Calculated properties

AlOCl on ZrS2 was studied in r²SCAN+rVV10 with HSE06 band edges (remark: this method failed a lab check: barrier for holes), where its valence-band offset (ZrS2 minus AlOCl) equals 1.86 eV.
PtTe2 on PtSeTe was studied in r²SCAN+rVV10 with HSE06 band edges (remark: this method failed a lab check: barrier for holes), where its valence-band offset (PtSeTe minus PtTe2) equals -0.292 eV.
Within r²SCAN+rVV10 with HSE06 band edges, a bilayer with WSeTe on top of MoSe2 (remark: this method failed a lab check: barrier for holes) is found to have a valence-band offset (MoSe2 minus WSeTe) of -0.872 eV.
Within r²SCAN+rVV10 with HSE06 band edges, a bilayer with PtTeS on top of WSi2N4 (remark: unreliable, as it has next to no gap; this method failed a lab check: barrier for holes) is found to have a valence-band offset (WSi2N4 minus PtTeS) of 0.698 eV.
Within r²SCAN+rVV10 with HSE06 band edges, a bilayer with GaS on top of ZnPS3 (remark: this method failed a lab check: barrier for holes) is found to have a valence-band offset (ZnPS3 minus GaS) of 0.0745 eV.
Within r²SCAN+rVV10 with HSE06 band edges, a bilayer with In2Se3-tet on top of PbI2 (remark: this method failed a lab check: barrier for holes) is found to have a valence-band offset (PbI2 minus In2Se3-tet) of -1.30 eV.
Within r²SCAN+rVV10 with HSE06 band edges, YOI on SnSe2 (remark: this method failed a lab check: barrier for holes) is found to have a valence-band offset (SnSe2 minus YOI) of 0.364 eV.
Within r²SCAN+rVV10 with HSE06 band edges, a bilayer with PtS2 on top of MoO3 (remark: unreliable, as it has next to no gap; this method failed a lab check: barrier for holes) is found to have a valence-band offset (MoO3 minus PtS2) of -2.579 eV.
a bilayer with GaS on top of PbBi2Te4 was studied in r²SCAN+rVV10 with HSE06 band edges (remark: this method failed a lab check: barrier for holes), where its valence-band offset (PbBi2Te4 minus GaS) equals 1.264 eV.
Within r²SCAN+rVV10 with HSE06 band edges, a bilayer with WTeS on top of Mo0.25W0.75Te2 (remark: this method failed a lab check: barrier for holes) is found to have a valence-band offset (Mo0.25W0.75Te2 minus WTeS) of 1.12 eV.
Within r²SCAN+rVV10 with HSE06 band edges, ZrS2 on PtSeTe (remark: unreliable, as it has next to no gap; this method failed a lab check: barrier for holes) is found to have a valence-band offset (PtSeTe minus ZrS2) of 1.87 eV.
a bilayer with WTe2 on top of WS2 was studied in r²SCAN+rVV10 with HSE06 band edges (remark: this method failed a lab check: barrier for holes), where its valence-band offset (WS2 minus WTe2) equals -1.092 eV.
a bilayer with TeO2 on top of BiITe was studied in r²SCAN+rVV10 with HSE06 band edges (remark: this method failed a lab check: barrier for holes), where its valence-band offset (BiITe minus TeO2) equals 0.840 eV.
Within r²SCAN+rVV10 with HSE06 band edges, a bilayer with ZrNBr on top of BiI3 (remark: this method failed a lab check: barrier for holes) is found to have a valence-band offset (BiI3 minus ZrNBr) of 0.196 eV.
Within r²SCAN+rVV10 with HSE06 band edges, a bilayer with ZrSeS on top of PtSeTe (remark: unreliable, as it has next to no gap; this method failed a lab check: barrier for holes) is found to have a valence-band offset (PtSeTe minus ZrSeS) of 1.210 eV.